compound  symmetry  method  result
trigonal Zn2MgS3  P-3m1  r2SCAN  cell volume V 100.1 Å³; number of atoms in the cell 6
TaReS3Se  P3m1  PBE+D3(BJ)  conventional cell volume 221.4 Å³; number of formula units Z 2
InAl2As3  P3m1  LDA  unit cell volume 122.2 Å³; number of formula units Z 1
monoclinic ScLiBr4  P2/c  r2SCAN+rVV10  conventional cell volume (Z = 2) 319.6 Å³
orthorhombic SnIr2  Pnma  LDA  conventional cell volume (Z = 4) 188.5 Å³
cubic ZnPdLu2  Fm-3m  r2SCAN  unit cell volume (16 atoms) 325.1 Å³
cubic Sn2Ag  Fm-3m  revPBE  unit cell volume 323.5 Å³; number of formula units Z 4
monoclinic ZrSe2  P21/m  HSEsol  unit cell volume 135.4 Å³; number of formula units Z 2
triclinic Ni2BO6C  P-1  r2SCAN  cell volume V (Z = 2) 171.6 Å³
S  C2/m  MS2  volume of the conventional unit cell (6 atoms) 115.1 Å³
tetragonal HfNaK2OF5  I4mm  PBEsol  cell volume (20 atoms) 312.8 Å³; volume per atom 15.64 Å³
tetragonal Mg3Sb2  I-42d  r2SCAN+rVV10  volume of the conventional unit cell 583.8 Å³; number of formula units Z 4; volume per atom 29.19 Å³